chromium monosulfide (CrS) (#194)
functional: HSE06
calculated band gap: 0.0 eV

non-crystalline Hf-Zr-Y-O (cation ratio Hf:Zr:Y = 63:27:10)
functional: r²SCAN+rVV10
remark: a learned potential made the glass
mean Born charge (Hf): 5.05 e
mean Born charge (O): -2.54 e
mean Born charge (Y): 3.97 e
mean Born charge (Zr): 5.12 e

SrCa8As6 (strontium calcium arsenide) (#148)
functional: HSE06
calculated band gap: 2.0 eV

Mg2Ir2Si (C2/c)
functional: r²SCAN
colour CIELAB (L*): 72
colour CIELAB (a*): 0.00
colour CIELAB (b*): -1
colour CIELAB (C*): 1

GdVO3 (gadolinium vanadium oxide) (#7)
functional: r²SCAN
mean spins with what they induce (Gd): 6.96 μB
mean spins with what they induce (V): 1.8 μB

Cr-Ni-Cu compound CrNi12Cu3 (#123)
functional: r²SCAN
formation energy: 0.0 eV per atom

Sc2PN (#123)
functional: AM05
calculated band gap: 0.0 eV

Sm-Pd-Cd compound Sm2Pd2Cd (#127)
functional: r²SCAN
superconducting temperature at other mu star without 4f moments (0.10): 2.2 K
superconducting temperature at other mu star without 4f moments (0.16): 0.94 K

Mn4GeSe8 (#216)
functional: r²SCAN
plasma frequency: 2.51 eV
rms Fermi velocity: 3.94 ×10⁵ m/s
resistivity times mean free path: 33.2 ×10⁻¹⁶ Ω m²
spin polarisation of current: 29 %

Ba-Ag-Au compound BaAgAu10 (#47)
functional: r²SCAN
states at the Fermi level per eV per atom of its element (Ba 5d): 0.33
states at the Fermi level per eV per atom of its element (Ag 4d): 0.013
states at the Fermi level per eV per atom of its element (Au 5d): 0.068

CsYMnSe3 (Cmcm)
functional: r²SCAN
Neel temperature: 96 K
mean field temperature: 221 K
Curie Weiss temperature: -279 K
magnon bandwidth: 27 meV
fastest magnon speed: 17 km/s
slowest magnon speed: 0.16 km/s

Ag2SnSiS4 (Pmn21), holes
functional: HSE06 + spin-orbit coupling
Seebeck coefficient at 900 K (doping 1e+18 per cm³): 708 μV/K
Seebeck coefficient at 900 K (doping 1e+19 per cm³): 509 μV/K
Seebeck coefficient at 900 K (doping 1e+20 per cm³): 312 μV/K
Seebeck coefficient at 900 K (doping 1e+21 per cm³): 124 μV/K

Ni2CuSi (Fm-3m)
functional: r²SCAN
volume: 11 Å³ per atom

Co3MnTe4 (cobalt manganese telluride) (#215)
functional: r²SCAN
rms displacement along one axis at 298 K (Co): 0.118 Å
rms displacement along one axis at 298 K (Mn): 0.113 Å
rms displacement along one axis at 298 K (Te): 0.115 Å

CrSr3Sb2O9 (#164)
functional: r²SCAN+U
shear modulus: 95.2 GPa
Young's modulus: 238 GPa
Poisson ratio: 0.25
density: 5.98 g/cm³
hydrostatic bulk modulus: 160 GPa
universal anisotropy index: 0.05

Li3Y3NpTe8 (lithium yttrium neptunium telluride) (#166)
functional: r²SCAN+rVV10 shifted to the HSE06 gap
refractive index at long wavelengths: 2.81
electronic permittivity: 7.90
refractive index at 589 nm: 3.18
birefringence at long wavelengths: 0.182
birefringence at 589 nm: 0.465
onset of direct absorption at 1 per μm: 1.71 eV

Rb2AgCuCl6 (rubidium silver copper chloride) (#139)
functional: r²SCAN+U+rVV10
field gradient Vzz (Cu): -8.30 ×10²¹ V/m²
field gradient's asymmetry (Cu): 0.06
quadrupole coupling size (Cu): 44.1 MHz
highest NQR line (Cu): 22.1 MHz

Ir-Cu-Zn compound IrCu4Zn5 (#123)
functional: r²SCAN
electrons per atom (filled shells, Ir 5d): 8.5
band centre from the Fermi level (filled shells, Ir 5d): -2.63 eV
electrons per atom (filled shells, Cu 3d): 9.8
band centre from the Fermi level (filled shells, Cu 3d): -3.42 eV
electrons per atom (filled shells, Zn 3d): 10
band centre from the Fermi level (filled shells, Zn 3d): -7.64 eV

α-Ta(110) deposited on fcc Cu(110), lattice match 4
functional: r²SCAN+rVV10
work of separation: 3.76 J/m²
shortest distance across: 2.42 Å
contact potential: 0.351 eV

Sn3Te2Se (#164)
functional: r²SCAN+rVV10
mean Bader charge (Sn): 0.76 e
mean Bader charge (Te): -0.69 e
mean Bader charge (Se): -0.89 e

Mg2IrSi2 (magnesium iridium silicide) (#127)
functional: PET-OMAD-S (machine-learned potential)
formation energy: -0.5 eV per atom

Sr3AlAs3 (Cmce), Al on As's site, site 8f at 0 0.21 0.4, in the growth that favours it most
functional: r²SCAN+rVV10 with HSE06 band edges
formation energy with Fermi level at valence band top (charge -2): 4.69 eV

Li3Tc2O6 (lithium technetium oxide) (#12)
functional: r²SCAN
electron density of states mass: 5.0 m_e
effective density of conduction states at 300 K: 2.8e+20 per cm³
distance to the next conduction band of its spin: 0.99 eV
hole mass: 3.1 m_e
hole density of states mass: 6.7 m_e
effective density of valence states at 300 K: 4.3e+20 per cm³

monoclinic Nb2Se3(10-1) deposited on monoclinic HfO2(10-1)
functional: r²SCAN+rVV10
remark: this method failed a lab check: work of separation
work of separation: 0.60 J/m²